Calculated properties

formula, symmetry, case, method, result
monoclinic zirconia, P21/c, complex formed by Y at the Zr position and Y at the Zr position, r2SCAN meta-GGA, binding energy (positive if they attract) (Y_Zr(-1) + Y_Zr(-1) → Y_Zr–Y_Zr(-2)) -0.15 eV
ordered Hf0.5Zr0.5O2, Pc, "complex formed by Sr at the Hf position and Y at the Hf position, alloy with ordered site occupancy", HSE06 hybrid DFT, binding energy (positive if they attract) (Fermi level at mid-gap) -0.36 eV; binding energy (positive if they attract) (Fermi level at the conduction band's bottom) -0.36 eV; binding energy (positive if they attract) (between neutral defects) 0.44 eV